DFT results

V3GeN (Cmcm) | DFT-r2SCAN | reflectance at 450 nm: 51 % | reflectance at 550 nm: 57 % | reflectance at 633 nm: 62 % | reflectance at 650 nm: 62 %
Mg-Ga-Bi compound Mg$_{4}$Ga$_{2}$Bi (I-4m2, #119) | DFT-r2SCAN | reflectance at 450 nm: 66 % | reflectance at 550 nm: 61 % | reflectance at 633 nm: 62 % | reflectance at 650 nm: 62 %
Y-Cu-Zn compound YCuZn$_{3}$ (Cmcm, #63) | DFT-r2SCAN | reflectance at 450 nm: 44 % | reflectance at 550 nm: 70 % | reflectance at 633 nm: 79 % | reflectance at 650 nm: 80 %
Li2AgSn2 (I41/amd) | DFT-r2SCAN | reflectance at 450 nm: 45 % | reflectance at 550 nm: 33 % | reflectance at 633 nm: 36 % | reflectance at 650 nm: 37 %